Simulation summary

PET-OMat-S (machine-learned potential) gives VNi5As (P4/mmm) a lowest optical phonon frequency at Γ (imaginary shown as negative) of 145.5 1/cm.
r2SCAN+rVV10 gives LaMgSi₂ (No. 141) a volumetric mass density of 4.24 g/cm³, an energy above the convex hull of competing phases of -33 meV/atom, a cohesive energy E_c of 4.56 eV per atom and a total DOS at the Fermi energy of 0.22 per eV per atom.
r2SCAN+U gives CaMg₁₄FeO₁₆ (No. 123) a mean net atomic charge of Ca from Bader analysis of 1.47 e, a mean net atomic charge of Mg from Bader analysis of 1.74 e, a mean net atomic charge of Fe from Bader analysis of 1.39 e and a mean net atomic charge of O from Bader analysis of -1.71 e.
DFT-r2SCAN predicts that full-Heusler Ru₂TiGe (600 K) has a lattice component of thermal conductivity (κ_l) of 13 W/(m·K), a k_L (no isotope scattering) of 14 W/(m·K), a lattice thermal conductivity at a grain size of 100 nm of 11 W/(m·K), a thermal diffusivity α (lattice only) of 4.4 mm²/s, an isochoric heat capacity per unit volume of 2.94 MJ/(m³ K) and a heat-capacity-weighted anharmonic linewidth (% of frequency) of 0.66.
DFT-r2SCAN gives NaSrScF₆ (No. 163) a valence-band separation E_v1 − E_v2 of 0.00 eV.
DFT-r2SCAN gives SrIrIn₄ (No. 63) a ħω_p of 4.30 eV, a √⟨v_F²⟩ of 6.37 ×10⁵ m/s, a ρ_0 × λ of 18.0 ×10⁻¹⁶ Ω m², a lowest free-carrier plasma energy of 3.62 eV, a ħω_p (max) of 5.28 eV and a ρ × λ (best axis) of 11.9 ×10⁻¹⁶ Ω m².
r2SCAN+U predicts that chenite Pb₄Cu(SO₄)₂(OH)₆ has a magnetic moment per atom of 0.0 μB per atom.
DFT-r2SCAN predicts that La₅Y₃O₁₂ (No. 24) has a Fröhlich α (electrons) of 2.23, an electron polaron binding energy of 154 meV, an electron polaron effective mass of 1.0 mₑ, a Fröhlich polaron coupling constant for holes of 3.75, a h⁺ polaron binding energy of 264 meV and an effective mass of the hole polaron of 4.4 mₑ.
DFT-r2SCAN gives Y₂Pd₆Si (No. 166) a ħω_p of 4.48 eV, a √⟨v_F²⟩ of 6.52 ×10⁵ m/s, a ρ_0 × λ of 17.3 ×10⁻¹⁶ Ω m², a lowest free-carrier plasma energy of 3.54 eV, a ħω_p (max) of 5.92 eV and a ρ × λ (best axis) of 10.7 ×10⁻¹⁶ Ω m².
SG4 gives Cs₂BaMgI₂Br₄ (No. 139) a mean electronic dielectric constant ε_∞ of 3.189, a zero-frequency electronic refractive index (directional average) of 1.786 and a birefringence n_∥ − n_⊥ relative to the optic axis of 0.038.
DFT-PBEsol predicts that Mg₃Nb₂Se₈ (No. 12) (remark: doubtful) has an electron effective mass of 1.42 mₑ.
r2SCAN+U predicts that Mg₁₄NiFeO₁₆ (No. 47) has a B/G ratio of 1.35, a longitudinal acoustic velocity of 9.26 km s⁻¹, a shear wave velocity of 5.65 km s⁻¹, an average sound speed v_avg of 6.24 km s⁻¹, a characteristic Debye temperature Θ of 883 K and a κ_min of 2.6 W/(m·K).